First-principles data

* MgPb$_3$S$_2$SeTe (I4mm), +1.6% uniaxial strain parallel to [110]: DFT-r2SCAN median optical excitation energy 3.266 eV, energy relative to the unstrained structure 1.289 meV atom⁻¹, uniaxial normal stress (compression negative) 0.931 GPa
* LiAgAl2Sn2Se8 (Imm2): DFT-r2SCAN median optical excitation energy 4.695 eV
* BaTeS$_3$ (Pnma): DFT-PBEsol median optical excitation energy 4.161 eV
* CsRbO$_8$BrCl (R3m): SCAN median optical excitation energy 12.34 eV
* Mg$_2$SnGeO$_6$ (C2/m), m/n superlattice, m = 1, n = 1: SCAN median optical excitation energy 10.39 eV
* Sc$_2$Ge$_2$O$_5$ (P$\bar{3}$m1): DFT-r2SCAN median optical excitation energy 5.221 eV
* LaLuK$_2$F$_8$ (P4/mmm), m/n superlattice, m = 1, n = 1: DFT-PBEsol median optical excitation energy 12.39 eV
* Zr$_2$Pd$_2$InP (I$\bar{4}$2d): DFT-r2SCAN median optical excitation energy 2.684 eV
* cubic perovskite YAlO3 (Pm-3m): DSH median optical excitation energy 11.79 eV
* Sb$_2$OS$_2$ (antimony oxysulfide) (Cmc2$_1$): GW (G0W0 from r2SCAN) median optical excitation energy 4.333 eV
* AgGa2PSe2 (I-4m2): TASK median optical excitation energy 5.783 eV
* BaVSbO6 (P312), on the lattice of BaTaSbO6: DFT-PBEsol median optical excitation energy 5.547 eV
* wolframite-type magnesium molybdate: TPSS median optical excitation energy 5.436 eV
* chalcopyrite silver aluminum selenide, uniaxial ε_[001] = +1%, ε$_⊥$ = 0: DFT-r2SCAN median optical excitation energy 5.817 eV, energy relative to the unstrained structure 0.504 meV atom⁻¹, uniaxial normal stress (compression negative) 0.692 GPa
* Y6ScInN8 (P2/m): DFT-PBEsol median optical excitation energy 3.849 eV
* GeF4 (I-43m): r2SCAN+D3(BJ) median optical excitation energy 14.09 eV